First-principles data

Q: What does DFT (r2SCAN) give for Hf3TaC4 (Cmmm)?
A: The conventional cell volume is 193.3 Å³, the number of atoms in the cell is 16 and the volume per atom is 12.08 Å³.

Q: What does DFT (PBEsol) give for BrClFrK (No. 10)?
A: The conventional cell volume is 314.7 Å³ and the number of formula units Z is 2.

Q: What does DFT (PBE) give for ReSTe (No. 216)?
A: The conventional cell volume is 1049 Å³, the number of formula units Z is 16 and the volume per atom is 21.86 Å³.

Task: estimate the DFT (r2SCAN) result for CsCl-type SiRu (Pm-3m).
Answer: conventional cell volume (Z = 1) 24.72 Å³

Task: estimate the DFT (PBE) result for hexagonal Co2Ge (No. 194).
Answer: conventional cell volume (6 atoms) 69.13 Å³

Task: estimate the DFT (LDA) result for AlSbSeTe2 (No. 160).
Answer: conventional cell volume (hexagonal axes) 400.4 Å³ and number of atoms in the cell 15

Task: estimate the PBEsol+D3(BJ) result for CaCuOTe (P4/nmm).
Answer: conventional cell volume 168.1 Å³, number of atoms in the cell 8 and volume per atom 21.02 Å³

Task: estimate the r2SCAN+rVV10 result for Ni3P5W (No. 160).
Answer: conventional cell volume (hexagonal axes, 27 atoms) 365.0 Å³

Q: What does OFR2 give for Ti4MoGa (P4/mcc)?
A: The conventional cell volume is 200.0 Å³, the number of atoms in the cell is 12 and the volume per atom is 16.66 Å³.

Q: What does DFT (r2SCAN) give for Li3Te3Tl (No. 221)?
A: The conventional cell volume is 216.1 Å³, the number of formula units Z is 1 and the volume per atom is 30.88 Å³.

Task: estimate the PET-MAD-S 1.6 (machine-learned potential) result for BGaTa4 (No. 124).
Answer: conventional cell volume (Z = 2) 182.2 Å³

Q: What does optPBE-vdW give for C3Mo2Ta2 (No. 160)?
A: The conventional cell volume (hexagonal axes, 21 atoms) is 251.2 Å³.

Task: estimate the MACE-MPA-0 (machine-learned potential) result for GeO2 (No. 61).
Answer: conventional cell volume (24 atoms) 242.5 Å³

Q: What does PBE+D3(BJ) give for CGeSn14 (No. 216)?
A: The conventional cell volume (Z = 4) is 2058 Å³.

Q: What does DFT (r2SCAN) give for BaTi4O9 (Pmmn)?
A: The conventional cell volume (28 atoms) is 348.6 Å³.

Task: estimate the DFT (PBEsol) result for AlNTi2 MAX phase.
Answer: conventional cell volume (Z = 2) 103.0 Å³

Q: What does DFT (PBE) give for Li6Rh2ZnGe (Amm2)?
A: The conventional cell volume is 302.8 Å³, the number of formula units Z is 2 and the volume per atom is 15.14 Å³.

Q: What does optB88-vdW give for AlAsBN (No. 38)?
A: The conventional cell volume is 132.2 Å³ and the number of atoms in the cell is 8.

Task: estimate the MACE-MPA-0 (machine-learned potential) result for HfP2V3 (No. 107).
Answer: conventional cell volume 165.2 Å³ and number of formula units Z 2

Q: What does DFT (r2SCAN) give for Ga9La2Ru5 (No. 139)?
A: The conventional cell volume (32 atoms) is 531.2 Å³.

Task: estimate the DFT (LDA) result for Pb4F4I3Br (I4mm).
Answer: conventional cell volume (Z = 2) 556.0 Å³

Task: estimate the r2SCAN+rVV10 result for MgTe (No. 223).
Answer: conventional cell volume 497.0 Å³ and number of formula units Z 6

Q: What does DFT (r2SCAN) give for BSc2SeSi (No. 187)?
A: The conventional cell volume (Z = 1) is 79.35 Å³.

Q: What does rSCAN give for HfO4Sn (No. 65)?
A: The conventional cell volume (Z = 2) is 147.4 Å³.